{"compound": "RbLi2AsBr6", "space_group": "R-3", "method": "GGA-PBEsol", "remark": "without LO-TO splitting", "top zone-centre optical mode [cm^-1]": 294}
{"compound": "ScInS2", "space_group": "R3m", "method": "r²SCAN", "largest linear electro-optic coefficient [pm/V]": 25.0, "largest EO figure of merit n³r [pm/V]": 856, "max. EO figure of merit n³r/εr (εr parallel to the field) [pm/V]": 6.83}
{"compound": "YV4Fe8", "space_group": "I4/mmm", "method": "r2SCAN + spin-orbit coupling", "μ_orb of V (spins ∥ c) [Bohr magnetons]": -0.028, "Y orbital magnetic moment (spin quantization axis along a) [Bohr magnetons]": -0.003, "V orbital magnetic moment (spin quantization axis along a) [Bohr magnetons]": -0.027}
{"compound": "Ca2Pt5Cu2In", "space_group": "P4/mbm", "method": "r²SCAN", "DOS(EF) [per eV per atom]": 0.39}